{"formula": "cubic pyrochlore Ca2Ta2O7", "xc": "PBEsol", "unit-cell volume (88 atoms) [Å³]": 1128}
{"formula": "Cs2PtF4BrCl", "sg": "I4mm", "xc": "PBEsol", "unit-cell volume (Z = 2) [Å³]": 413.4}
{"formula": "fergusonite LaNbO4", "sg": "C2/c", "xc": "r²SCAN", "unit-cell volume [Å³]": 335.8, "number of atoms in the cell": 24}
{"formula": "ordered LiTlS0.5Te1.5", "sg": "C2", "xc": "r²SCAN+D3(BJ)-ATM", "unit-cell volume (16 atoms) [Å³]": 492.5}